Calculated properties

According to r²SCAN, KLi2Be3P3 (space group P21/m) has a conventional cell volume (Z = 2) of 315.5 Å³ and a volume per atom of 17.53 Å³.
At the r2SCAN+rVV10 level, BrGdI (space group R3m, #160) shows a unit cell volume (hexagonal axes, 9 atoms) of 297.7 Å³.